First-principles data

We ran PBEsol on AuInSn2 (space group P-3m1) and found that its unit cell volume is 102.5 Å³, its number of atoms in the cell is 4 and its volume per atom is 25.63 Å³.

When K2NaSb (space group P63/mmc, #194) is calculated with r²SCAN+rVV10, the unit cell volume is 294.6 Å³ and the number of formula units Z is 2.

When ZnGa3As3Te (space group R3m) is calculated with r²SCAN+rVV10, the unit cell volume (hexagonal axes, Z = 3) is 572.4 Å³ and the volume per atom is 23.85 Å³.

When CuSnOF7 (space group P-1) is calculated with r²SCAN+rVV10, the unit cell volume is 751.2 Å³, the number of atoms in the cell is 60 and the volume per atom is 12.52 Å³.

We ran r²SCAN+U on Mg11Mn2O13 (space group Immm) and found that its unit cell volume (Z = 2) is 497.6 Å³.

We ran PBEsol on CdMg2PbSSe2Te (space group P1, #1) and found that its unit cell volume is 230.3 Å³, its number of formula units Z is 1 and its volume per atom is 28.78 Å³.

We ran r2SCAN on LiMo16O56TcZn6 (space group P1, #1) and found that its unit cell volume (Z = 1) is 1448 Å³.

When Cd2InNaS4 (space group I-42m, #121) is calculated with PET-OMAD-S (machine-learned potential), the unit cell volume (16 atoms) is 408.9 Å³.